Calculations on ordered Cd₀.₅Zn₀.₅Se (P4̄m2) with r²SCAN+rVV10 yield a volume of the conventional unit cell of 101.0 Å³ and a number of atoms in the cell of 4.

Calculations on YScZnIn (P42/mmc) with DFT (PBEsol) yield a volume of the conventional unit cell of 175.9 Å³ and a number of atoms in the cell of 8.

With r2SCAN meta-GGA, we obtain for LuMgCu (P6̄2m) a volume of the conventional unit cell (9 atoms) of 180.5 Å³.

Calculations on ordered Ga₀.₅Sc₀.₅N (P4̄m2) with DFT (PBE) yield a volume of the conventional unit cell of 53.37 Å³ and a number of atoms in the cell of 4.

Calculations on KAuS₂ (P4/mbm) with r²SCAN+rVV10 yield a volume of the conventional unit cell (Z = 2) of 192.0 Å³.

With r2SCAN meta-GGA, we obtain for RhPdZnSn (I4̄m2) a volume of the conventional unit cell of 123.3 Å³ and a number of atoms in the cell of 8.

Calculations on NiC₆ (P6/mmm) with GFN1-xTB (tight binding) yield a volume of the conventional unit cell of 60.43 Å³ and a number of atoms in the cell of 7.

With r2SCAN meta-GGA, we obtain for SrSc5As5S (P4/mmm) a volume of the conventional unit cell (Z = 1) of 260.4 Å³ and a volume per atom of 21.70 Å³.

With r2SCAN meta-GGA, we obtain for LiYZr₁₁O₂₃ (P1) a volume of the conventional unit cell of 433.8 Å³ and a number of formula units Z of 1.

With optPBE-vdW, we obtain for SrIrCoSi₂ (I4̄m2) a volume of the conventional unit cell (Z = 2) of 175.9 Å³.

Calculations on HfIrCu (Cmcm) with PET-OMAD-S (machine-learned potential) yield a volume of the conventional unit cell of 189.0 Å³ and a number of atoms in the cell of 12.

With vdW-DF-cx, we obtain for ThBeSiC₂ (P3m1) a volume of the conventional unit cell (5 atoms) of 58.60 Å³.